[r2SCAN] MoNbScO7 in No. 8: volume of the unit cell (20 atoms) = 272.6 Å³
[PBEsol] Ti2TaZrSi4 in No. 47: volume of the unit cell (8 atoms) = 122.8 Å³
[MACE-MPA-0 (machine-learned potential)] ordered V3Te0.5Se0.5 in No. 148: volume of the unit cell (hexagonal axes, 24 atoms) = 333.8 Å³
[HSE06] Zn2KRbP2 in No. 164: volume of the unit cell = 153.9 Å³, number of atoms in the cell = 6
[HISS] Al2CuTi in No. 160: volume of the unit cell (hexagonal axes) = 179.0 Å³, number of formula units Z = 3
[r2SCAN+rVV10] Pt2SnHfTe8 in No. 10: volume of the unit cell = 348.3 Å³, number of atoms in the cell = 12
[r2SCAN] platinum in No. 225: volume of the unit cell = 61.18 Å³, number of atoms in the cell = 4
[LDA] ordered Si0.5Ge0.5 in No. 194: volume of the unit cell (4 atoms) = 68.84 Å³
[r2SCAN] Ga5BeMg3 in No. 189: volume of the unit cell = 152.6 Å³, number of formula units Z = 1
[r2SCAN] CuMg4La in No. 189: volume of the unit cell (Z = 3) = 418.7 Å³
[HSE06] Mn3Pt in P4mm (remark: not the ground state): volume of the unit cell = 63.36 Å³, number of atoms in the cell = 4
[PBEsol] Pd4NiCo3 in No. 166: volume of the unit cell (hexagonal axes) = 305.6 Å³, number of formula units Z = 3
[vdW-DF-cx] B1 silver bromide: volume of the unit cell = 186.0 Å³, number of atoms in the cell = 8, volume per atom = 23.25 Å³
[r2SCAN] PdNi in No. 129: volume of the unit cell = 103.1 Å³, number of formula units Z = 4
[PBEsol] MgLa4Sr in No. 123: volume of the unit cell (6 atoms) = 210.8 Å³, volume per atom = 35.14 Å³
[MACE-MPA-0 (machine-learned potential)] SnSeTe in No. 24: volume of the unit cell = 435.7 Å³, number of formula units Z = 4